Simulation summary

* BaMg<sub>2</sub>P<sub>2</sub> (space group I4/mmm): r2SCAN meta-GGA ΔE<sub>f</sub> -1.10 eV per atom
* TiPtGe (space group P2<sub>1</sub>/m): DFT-LDA (remark: doubtful: it includes the strain energy of another functional's geometry) ΔE<sub>f</sub> -0.64 eV per atom